{"compound": "MgScO(BO₃)", "space_group": "Pnma", "method": "r²SCAN", "hole Fröhlich coupling constant": 5.69, "effective LO phonon energy ħω_LO [meV]": 76}
{"compound": "Sn₂Sb₂Te₅", "space_group": "P3̄m1", "method": "r²SCAN+rVV10 and r²SCAN", "hole Fröhlich coupling constant": 0.178, "polaron binding energy for holes [meV]": 2.5, "h⁺ polaron eff. mass [mₑ]": 0.084, "effective LO phonon energy ħω_LO [meV]": 14}
{"compound": "Cu₃TaTeSe₂S", "space_group": "Cm", "method": "r²SCAN", "hole Fröhlich coupling constant": 0.092, "polaron binding energy for holes [meV]": 3.0, "h⁺ polaron eff. mass [mₑ]": 0.59, "effective LO phonon energy ħω_LO [meV]": 32}
{"compound": "Cs₂Pd₃S₄", "space_group": "Fmmm", "method": "r²SCAN+rVV10 and r²SCAN", "hole Fröhlich coupling constant": 2.29, "polaron binding energy for holes [meV]": 31, "h⁺ polaron eff. mass [mₑ]": 2.8, "effective LO phonon energy ħω_LO [meV]": 13}
{"compound": "SrCaAuBi", "space_group": "F4̄3m", "method": "r²SCAN+rVV10 and r²SCAN", "hole Fröhlich coupling constant": 0.126, "polaron binding energy for holes [meV]": 2.2, "h⁺ polaron eff. mass [mₑ]": 0.13, "effective LO phonon energy ħω_LO [meV]": 17}